## RbHf3N4 (P63mc, #186)
PBEsol results
unit-cell volume: 215.0 Å³
number of atoms in the cell: 16